Computed values

ZnTbCsSe3 [Cmcm] by r2SCAN+rVV10 → formation energy -1.67 eV per atom
Mn3K3Br4Cl8 [P-1] by PBE → formation energy -1.25 eV per atom